According to r2SCAN+rVV10 with HSE06 band edges, a barium molybdate (101) [I4_1/a]/magnesium silicon nitride (010) [Pna2_1] junction has a hole barrier from the film into the substrate of -2.83 eV and an electron barrier from the substrate into the film of -2.90 eV.

According to HSE06, F diffusing interstitially in rhombohedral lanthanum aluminate (q = -1) has a three-dimensional migration energy of 0.74 eV.

According to r2SCAN with HSE06's shift, amorphous Si67N17H16 at 2.361 g/cm³ (remark: a learned potential made the glass; this method failed a lab check: refractive index) has a n(633 nm) of 3.642.

At the r2SCAN level, Sr5Mg24Ge18 (Cmmm) shows a modulus of rigidity of 40 GPa and an E of 96 GPa.

According to r2SCAN, against HSE06's band edges, a Mg interstitial defect (Mg_i) in triclinic bismuth niobate (BiNbO4) (P-1) has a deepest defect energy level (above the VBM or below the CBM, whichever is closer) of 0.54 eV.

According to r2SCAN, monoclinic YbPbF6 (C2/m) has an absolute local spin moment on Yb including SOC of 0.88 Bohr magnetons and a net spin magnetisation including spin-orbit coupling of 0.92 μB per formula unit.

At the r2SCAN level, orthorhombic PtSiS (Pca2_1) shows a ferroelectric switching barrier (upper bound) of 338 meV/atom, an ideal polarisation reversal field (upper limit) of 37.3 MV/cm and an energy difference ΔE (non-polar reference minus polar structure) of 338 meV/atom.

According to r2SCAN, tetragonal PtCrV2N (P4/mmm) has a Curie transition temperature of 521 K, a mean-field ordering temperature of 789 K, a Curie–Weiss temperature of -1050 K and an energy span of the magnon dispersion of 363 meV.